[LDA (VWN)] NiFeTe (space group P-3m1, #164): total magnetic moment per formula unit = 2.56 μ_B
[r²SCAN] SnZn₄Mn (space group R3m, #160) (remark: doubtful): net moment per formula unit = 0.00 μB
[HSE06] SnTi₁₆Sr₁₅O₄₈ (space group Cm, #8): magnetic moment = 0.00 μB/formula unit
[r²SCAN] ReAgO₃ (space group F-43m, #216): magnetic moment per formula unit = 1.5 μB